First-principles data

Within r²SCAN, CuZn₂GaTe₄ [I4̄2m] is found to have a cell volume V (16 atoms) of 446.9 Å³.

Tl3AsSe3 [R3m] was studied in SCAN, where its cell volume V (hexagonal axes, 21 atoms) equals 625.6 Å³.

Within PET-MAD-S 1.6 (machine-learned potential), La₃Al₃Si [Imm2] is found to have a unit-cell volume (14 atoms) of 371.3 Å³.

Within r²SCAN+U+rVV10, Bi₂CoSnO₆ [C2/c] is found to have a unit-cell volume of 525.2 Å³, a number of formula units Z of 4 and a volume per atom of 13.13 Å³.

Within GGA-PBEsol, MgScCuZn [F4̄3m] is found to have a unit cell volume (16 atoms) of 261.5 Å³.

Within GGA-PBEsol, Sc₂HfIr₄Al [R3̄m] is found to have a cell volume (hexagonal axes, 24 atoms) of 379.7 Å³.

Li₃SbS₄ [P4̄3m] was studied in r²SCAN, where its unit cell volume equals 173.4 Å³, its number of atoms in the cell equals 8 and its volume per atom equals 21.67 Å³.

Within r²SCAN, SrYNi₂Ge₄ [Amm2] is found to have a unit cell volume of 297.4 Å³, a number of atoms in the cell of 16 and a volume per atom of 18.59 Å³.

Within r²SCAN, LuCuNO [P4/mmm] is found to have a volume of the unit cell of 46.48 Å³ and a number of atoms in the cell of 4.

Within optB88-vdW, Nb₃S₂ [I4/mmm] is found to have a unit cell volume of 176.9 Å³ and a number of formula units Z of 2.

Within PET-OMAD-S (machine-learned potential), CaCu2P2 [I4/mmm] is found to have a cell volume V (Z = 2) of 151.0 Å³.

CaBi₂HfO₆ [R3] was studied in r²SCAN+rVV10, where its volume of the conventional unit cell (hexagonal axes) equals 440.5 Å³, its number of atoms in the cell equals 30 and its volume per atom equals 14.68 Å³.